Computed values

At the r2SCAN+U, quasi-harmonic to first order, at constant pressure, with the electrons' part, if any level, the titanium vanadium oxide Ti3V2O9 in No. 15 shows a heat capacity at constant pressure at 300 K (r2SCAN+U) of 263 J/(mol K).
According to r2SCAN+U, quasi-harmonic to first order, at constant pressure, with the electrons' part, if any, Ni2IO6 in C2 has a heat capacity at constant pressure at 300 K (r2SCAN+U) of 164.7 J/(mol K).
At the r2SCAN+U, quasi-harmonic to first order, at constant pressure, with the electrons' part, if any level, the lanthanum molybdenum oxide La5Mo4O16 in No. 1 shows a heat capacity at constant pressure at 300 K (r2SCAN+U) of 503 J/(mol K).
At the r2SCAN+U, quasi-harmonic to first order, at constant pressure, with the electrons' part, if any level, the nickel oxide NiO2 in No. 227 shows a heat capacity at constant pressure at 300 K (r2SCAN+U) of 48.9 J/(mol K).
According to r2SCAN+U, quasi-harmonic to first order, at constant pressure, with the electrons' part, if any, the barium copper oxide Ba4Cu2O7 in No. 14 has a heat capacity at constant pressure at 300 K (r2SCAN+U) of 283 J/(mol K).
According to r2SCAN+U, quasi-harmonic to first order, at constant pressure, with the electrons' part, if any, olivine-type NiLiPO4 has a heat capacity at constant pressure at 300 K (r2SCAN+U) of 120.4 J/(mol K).
At the r2SCAN+U, quasi-harmonic to first order, at constant pressure, with the electrons' part, if any level, the copper iron oxide Cu2FeO4 in No. 74 shows a heat capacity at constant pressure at 300 K (r2SCAN+U) of 140.0 J/(mol K).
Measurements on Cr2CuO4 (I41/amd) find a heat capacity of 148.08 J/(mol K) (298 K). According to r2SCAN+U, quasi-harmonic to first order, at constant pressure, with the electrons' part, if any, tetragonal spinel Cr2CuO4 has a heat capacity at constant pressure at 300 K (r2SCAN+U) of 130.9 J/(mol K).